DFT results

When InNbTe4 (space group Imma) is calculated with DFT (r2SCAN), the cell volume V is 774.3 Å³, the number of atoms in the cell is 24 and the volume per atom is 32.26 Å³.
We ran DFT (r2SCAN) on Li3CuMo2O8 (space group R-3m) and found that its conventional cell volume (hexagonal axes) is 452.3 Å³ and its number of formula units Z is 3.
When Cu4P4As3N5 (space group P1) is calculated with PET-MAD-S 1.6 (machine-learned potential), the cell volume (Z = 1) is 220.4 Å³.
When ZnAl2Se4 (space group I-42m) is calculated with PET-OMAD-S (machine-learned potential), the cell volume (14 atoms) is 327.1 Å³ and the volume per atom is 23.36 Å³.